Simulation summary

## Hf2Co in Fd-3m, compare: mixture
DFT (LDA) results
volume in the local-density approximation: 16.87 A^3/atom
LDA-calculated formation enthalpy ΔH_f at 0 K: -0.308 eV per atom